DFT results

## CsAlSbH (space group R3m)
r2SCAN+rVV10 results
E above hull: 0.0 meV/atom
atomization energy per atom: 2.88 eV per atom
volumetric mass density: 4.06 g/cc
E<sub>form</sub> (SOC): -0.467 eV per atom

## K<sub>4</sub>FeTe<sub>3</sub> (space group P1)
HSE06 results
volume per atom: 38.8 Å3/atom

## ZrAuAl<sub>5</sub> (space group P4/mmm)
MS2 results
heat of formation: -0.32 eV per atom

## NiCuAl<sub>2</sub> (space group P4/mmm), (110) surface, film 4.1 angstroms in thickness
LDA (VWN) results
remark: doubtful: it includes the strain energy of another functional's geometry
γ<sub>surf</sub>: 1.61 J/m2

## Ce5AgSn3 (space group P63/mcm)
r²SCAN results
Ce 5d partial density of states at the Fermi level per eV per Ce atom: 0.34
Ce 4f partial density of states at the Fermi level per eV per Ce atom: 0.81
Ag 4d partial density of states at the Fermi level per eV per Ag atom: 0.014
Sn 5s partial density of states at the Fermi level per eV per Sn atom: 0.003
Sn 5p partial density of states at the Fermi level per eV per Sn atom: 0.14

## AlSiCN (space group P3m1), under biaxial strain of +3% in the (11-20) plane
PBEsol+D3(BJ) results
volume per atom: 10.8 Å3/atom

## rhombohedral Ni<sub>3</sub>S<sub>2</sub>, (11-23) surface, ISPIN = 1
r²SCAN results
γ<sub>surf</sub>: 0.94 J/m2

## Ag2CdSiTe3Se (space group Cm)
HSE06+D3 results
calculated bandgap: 1.26 eV